Simulation summary

With r2SCAN+rVV10, we obtain for double perovskite tricalcium tungstate a conventional cell volume (20 atoms) of 254.0 Å³.

Calculations on Sc2Pd3Al3 (P-4m2) with DFT (PBEsol) yield a unit cell volume (8 atoms) of 129.0 Å³ and a volume per atom of 16.13 Å³.

Calculations on Tl2SnF6 (Fm-3m) with r2SCAN meta-GGA yield a conventional cell volume (36 atoms) of 654.1 Å³ and a volume per atom of 18.17 Å³.

With PET-MAD-S 1.6 (machine-learned potential), we obtain for Cd6S4TeSe (Cm) a unit-cell volume of 528.1 Å³ and a number of atoms in the cell of 24.

With PBE+D3(BJ), we obtain for InTe (C2/m) a volume of the conventional unit cell (Z = 4) of 241.9 Å³ and a volume per atom of 30.24 Å³.

Calculations on Ba2As (R-3m) with r2SCAN+rVV10 yield a cell volume (hexagonal axes) of 472.1 Å³, a number of atoms in the cell of 9 and a volume per atom of 52.45 Å³.

With EAM (force field), we obtain for Fe2CoPd (P4/mmm) a unit cell volume (Z = 1) of 49.49 Å³.

Calculations on PdOF3 (C2/m) with DFT-LDA yield a conventional cell volume (Z = 4) of 238.1 Å³ and a volume per atom of 11.90 Å³.

With MACE-MPA-0 (machine-learned potential), we obtain for lithium calcium hexafluoroaluminate (P-31c) a unit cell volume (Z = 2) of 218.9 Å³.

With DFT (PBEsol), we obtain for Ga3Al2N3Sb2 (Cm) a cell volume (Z = 2) of 345.0 Å³ and a volume per atom of 17.25 Å³.

With HSE06 hybrid DFT, we obtain for TiSn(BO3)2 (R-3) a conventional cell volume (hexagonal axes, 30 atoms) of 335.4 Å³.

Calculations on MgTi3C2N2 (R-3m) with r2SCAN meta-GGA yield a unit cell volume (hexagonal axes, Z = 6) of 477.6 Å³.

With SevenNet-l3i5 (machine-learned potential), we obtain for Zr5C4O (R-3m) a volume of the unit cell (hexagonal axes, Z = 3) of 394.0 Å³ and a volume per atom of 13.13 Å³.

With r2SCAN+rVV10, we obtain for KLiCeS3 (P21/m) a unit cell volume of 305.9 Å³, a number of formula units Z of 2 and a volume per atom of 25.49 Å³.

With HSE06 hybrid DFT, we obtain for Cd2BaP2 (I4/mmm) a conventional cell volume of 249.3 Å³, a number of formula units Z of 2 and a volume per atom of 24.93 Å³.

With r2SCAN+rVV10, we obtain for BScN2 (P-3m1) a volume of the unit cell (Z = 2) of 95.67 Å³.

With DFT (PBE), we obtain for MnAs2 (Pnnm) a unit cell volume of 95.88 Å³, a number of atoms in the cell of 6 and a volume per atom of 15.98 Å³.

With HSE06 hybrid DFT, we obtain for NbP2 (P6/mmm) a unit cell volume (3 atoms) of 43.35 Å³.

With HSE06 hybrid DFT, we obtain for AgHg2GaSeS3 (Cm) a unit cell volume (Z = 2) of 394.4 Å³ and a volume per atom of 24.65 Å³.

With HSE06 hybrid DFT, we obtain for Au2CuPbTe4 (I-42m) a volume of the conventional unit cell (16 atoms) of 496.5 Å³ and a volume per atom of 31.03 Å³.

Calculations on SnSi3O8 (C2/m) with DFT (PBEsol) yield a unit cell volume of 212.3 Å³ and a number of atoms in the cell of 24.

With PBE+D3(BJ), we obtain for ZrMoS4 (Cm) a volume of the conventional unit cell (Z = 2) of 225.9 Å³.

With PET-OMat-S (machine-learned potential), we obtain for NbWGe (P4/nmm) a conventional cell volume (Z = 2) of 100.9 Å³ and a volume per atom of 16.82 Å³.

With r2SCAN meta-GGA, we obtain for SrCaRh2In8 (Pmm2) a unit cell volume of 283.5 Å³ and a number of formula units Z of 1.

Calculations on Ba2MnPoO6 (Fm-3m) with r2SCAN+U yield a conventional cell volume of 567.2 Å³ and a number of atoms in the cell of 40.

Calculations on Eu4Bi2O (I4/mmm) with r2SCAN meta-GGA yield a unit cell volume (14 atoms) of 414.1 Å³ and a volume per atom of 29.58 Å³.

With r2SCAN meta-GGA, we obtain for Gd2(CN2)NBr (Cmmm) a unit cell volume of 464.8 Å³ and a number of atoms in the cell of 28.

Calculations on NaMgScWN4 (Pc) with r2SCAN meta-GGA yield a volume of the unit cell (Z = 2) of 225.4 Å³.

Calculations on LaTi2Si4 (I4/mmm) with PET-OMat-S (machine-learned potential) yield a conventional cell volume of 239.0 Å³ and a number of formula units Z of 2.

With DFT-LDA, we obtain for wurtzite-derived magnesium germanium nitride a unit cell volume (Z = 4) of 184.0 Å³.

With PBE+U, we obtain for Ti2MnNb6O21 (Cm) a unit cell volume (60 atoms) of 828.0 Å³.

With DFT (PBEsol), we obtain for MgZnTe2 (R3m) a volume of the unit cell (hexagonal axes, 12 atoms) of 367.5 Å³.